HgH2SeBr2 in Cmc21 / r²SCAN+rVV10 / mean Bader charge on mercury atoms 0.67 e / mean Bader charge on hydrogen atoms 0.02 e / mean Bader charge on selenium atoms 0.23 e / mean Bader charge on bromine atoms -0.47 e
VCo2 in Immm, using the VPt2 cell parameters / PBEsol (remark: doubtful) / bulk modulus B0 45 GPa
HoSI in Pmmn / r²SCAN+rVV10 and r²SCAN / wavenumber of the most intense Raman band 160 cm^-1 / Raman peak area percent (strongest line) 40 / scattering efficiency of the most intense Raman band 390 ×10⁻⁹ per cm per sr / Raman scattering efficiency integrated over the whole spectrum 970 ×10⁻⁹ per cm per sr / mean ε∞ 4.59
RbPbInBr6 in P-31c / r²SCAN+rVV10 / energy above the hull (EAH) 45 meV atom⁻¹ / cohesion energy 2.94 eV/atom / ρ_calc 4.37 g/cc / ΔHf (incl. SOC) -1.189 eV/atom
monolayer Sb2Te3 on Mg(0001) / r²SCAN+rVV10 / unrelaxed separation energy per unit area 0.767 J/m2 / vertical distance between the monolayer and the surface 2.53 Å / work function Φ of the contact 3.83 eV / VL shift on addition of the two-dimensional layer 0.359 eV
Rb2GaNpBr6 in P21/c / r²SCAN+U / calculated E_gap 2.65 eV
CaLuAgTe3 in P21/m / r²SCAN+rVV10 / net magnetization 0.00 μ_B/atom
cubic YN(100) on a hexagonal CdS(11-20) substrate / r²SCAN+rVV10 / interface separation energy 0.71 J/m2 / shortest distance across the interface 2.36 Å / interface dipole (ID) -1.96 eV
C10H11NO2S in P-1 / r²SCAN+rVV10 / V/N 9.4 A^3/atom
MnScInF6 in P312 / r²SCAN+U shifted to the HSE06 gap / static index of refraction (electronic only) 1.60 / electronic contribution to the dielectric constant 2.56 / refractive index at 589 nm 1.63 / long-wavelength refractive-index anisotropy 0.012 / 589 nm birefringence 0.012 / constringence 27
Tl3CeSb2Se6 in C2/m / r²SCAN+rVV10 / Sb 5s orbital occupancy per atom 1.9 / centroid of the occupied Sb 5s PDOS (E_VBM = 0) -8.83 eV / Sb 5p orbital occupancy per atom 2.4 / Se 4p orbital occupancy per atom 4.5 / centroid of the occupied Se 4p PDOS (E_VBM = 0) -3.04 eV
CaMgAu in I4/mmm / r2SCAN / T_lum (film thickness 10 nm) 36 % / energy width ΔE of the hyperbolic window 0.00 eV / average imaginary part of the interband relative permittivity (800–2500 nm) 41